Computed values

MnH2Cl6 (No. 15)
functional: r2SCAN+U+rVV10
field gradient Vzz (Mn): 1.89 ×10²¹ V/m²
field gradient's asymmetry (Mn): 0.32
quadrupole coupling size (Mn): 15.1 MHz
highest NQR line (Mn): 4.43 MHz
field gradient Vzz (H): 2.20 ×10²¹ V/m²
field gradient's asymmetry (H): 0.02

CuNi2S4 (No. 65)
functional: DFT (r2SCAN)
field gradient Vzz (Cu): -1.26 ×10²¹ V/m²
field gradient's asymmetry (Cu): 0.30
quadrupole coupling size (Cu): 6.69 MHz
highest NQR line (Cu): 3.40 MHz